Simulation summary

Crystal  Symmetry  System  Theory  Result
GaNi<sub>4</sub>Rh  P-1, #2  -  DFT-r2SCAN  Ni–Ga nearest-neighbor distance 2.45 Å; shortest Ni–Ni bond length 2.47 Å; Ni–Rh nearest-neighbor distance 2.53 Å
IrKS<sub>2</sub>  R-3m, #166  -  r2SCAN+rVV10  incompressibility 81 GPa
inverse spinel zinc orthostannate  P4<sub>1</sub>22, #91  Al-on-Sn substitution (Al<sub>Sn</sub>), at the defect's most favorable μ limit  r2SCAN with HSE06 band edges  E<sub>f</sub>(q = +1, E<sub>F</sub> = E<sub>VBM</sub>) 1.12 eV; E<sub>f</sub>(q = -1, E<sub>F</sub> = E<sub>VBM</sub>) 2.91 eV
LaO<sub>9</sub>Sb<sub>3</sub>  Cmcm, #63  -  DFT-HSE06  ε<sub>∞</sub> 3.73; RI 1.93; optical birefringence 0.052; electronic zero-frequency reflectivity R(0) 0.101; α<sub>e</sub> 19.6 Å³ per formula unit